At the PET-MAD-S 1.6 (machine-learned potential) level, Au6PdZn in I4/mmm (lattice fixed to that of CdPdAu6) (remark: without LO-TO splitting) shows a highest zone-center phonon frequency of 157 cm-1.